Compound, Space group, System, Functional, ω at 50% κ_ph accumulation (100 nm grains) [cm⁻¹], ω at 90% κ_ph accumulation (100 nm grains) [cm⁻¹]
monoclinic Sr2HfSnO6, "P21/c, no. 14", at 600 K, DFT (r2SCAN), 73, 338
rhombohedral Zn3Al2S6, "R3, no. 146", at 600 K, DFT (r2SCAN), 56, 126